DFT results

According to r2SCAN and r2SCAN+rVV10, BiAsSe3 [R3m] has a highest polar longitudinal frequency of 221 cm-1.
At the r2SCAN level, orthorhombic Al1 Na1 P2 S6 [Fdd2, orthorhombic] shows a highest polar longitudinal frequency of 617 cm-1.
According to r2SCAN, monoclinic Ag2 Al1 Au1 F6 [C2/m, monoclinic] has a highest polar longitudinal frequency of 667 cm-1.
According to r2SCAN, tetragonal In1 P1 S4 [I-4, tetragonal] has a highest polar longitudinal frequency of 576 cm-1.